First-principles data

* BCCoSc (space group Pmc21, No. 26): r2SCAN unit-cell volume 264.6 Å³, number of formula units Z 6
* GeZr3C3Sn (space group Amm2): r2SCAN unit-cell volume (16 atoms) 303.7 Å³
* Mg2NiSc2 (space group I4/mmm, No. 139): OFR2 unit-cell volume 196.7 Å³, number of formula units Z 2
* TlBiSSe (space group C2/m): SevenNet-l3i5 (machine-learned potential) unit-cell volume 466.6 Å³, number of atoms in the cell 16, volume per atom 29.16 Å³